When BaMg2P2 (P-3m1) is calculated with r2SCAN+rVV10, the calculated smallest direct gap is 2.07 eV. When Y2Te3 (Immm) is calculated with PBEsol, with HSE06's band energies, the share of electron resistivity from LA and TA phonon scattering (nearest 5%) is 5 %, the τ_m (electrons) is 25 fs, the μ_e (best axis, full e–ph matrix elements) is 210 cm²/(V s), the magnitude of the Seebeck coefficient at an electron concentration of 10¹⁸ cm⁻³ in that model is 370 uV/K, the HSE06 electron DOS effective mass is 0.42 m_e and the product of the electron mobility and the 3/2 power of the relative DOS effective mass is 39 cm²/(V s). When C2N2NbZr3 (R-3m) is calculated with DFT-r2SCAN, the stiffness coefficient c11 is 494 GPa, the stiffness coefficient c12 is 130 GPa, the stiffness coefficient c13 is 161 GPa, the stiffness coefficient c33 is 474 GPa, the stiffness coefficient c44 is 196 GPa and the stiffness coefficient c14 is -28.2 GPa. We ran DFT-r2SCAN on CuGa3Sc4 (R-3m) and found that its modulus of elasticity in shear is 41.7 GPa, its Young's modulus (Y) is 108 GPa, its transverse contraction ratio is 0.29, its ρ_calc is 5.14 g/cm3, its bulk modulus B is 87.5 GPa and its A^U is 2.8.